Calculated properties

At the PET-MAD-S 1.6 (machine-learned potential) level, CsRbTeCl4Br2 (I-4m2) shows a mixing enthalpy with respect to I4/mmm Cs2TeCl4Br2 and I4/mmm Rb2TeCl4Br2 of 1.333 meV/atom.